DFT results

Q: What does PET-OMAD-S (machine-learned potential) give for Ru₂PtNi [Pmmm]?
A: The min. optical phonon freq. at Γ (imag. as negative) is 143.0 cm⁻¹, the linear CTE α_avg (300 K) is 8.249 10⁻⁶/K, the mean Gruneisen parameter ⟨γ⟩ (300 K) is 2.369, the molar heat capacity at constant pressure and 300 K is 95.80 J/(mol K) and the S(298.15 K) is 126.44 J/(mol K).